Computed values

Task: estimate the r2SCAN+U result for Nd₂CoS₂O₁₄Te₂ (P1̄, triclinic).
Answer: shear modulus 22.0 GPa, Young's modulus 56.8 GPa, Poisson ratio 0.29, density 4.85 g/cm³, hydrostatic bulk modulus 37.8 GPa and universal anisotropy index 3.8

Q: What does r²SCAN give for Pd₃RhLa₂Si₄ (P4̄m2, tetragonal)?
A: The shear modulus is 45.5 GPa, the Young's modulus is 122 GPa, the Poisson ratio is 0.34, the density is 7.44 g/cm³, the hydrostatic bulk modulus is 131 GPa and the universal anisotropy index is 2.1.

Task: estimate the r²SCAN result for Cu8In (I4/mmm).
Answer: shear modulus 47 GPa and Young's modulus 126 GPa

Q: What does r2SCAN+U give for SrLaCoO4 (Cmcm)?
A: The shear modulus is 95.6 GPa, the Young's modulus is 240 GPa, the Poisson ratio is 0.25, the density is 6.53 g/cm³, the hydrostatic bulk modulus is 162 GPa and the universal anisotropy index is 0.19.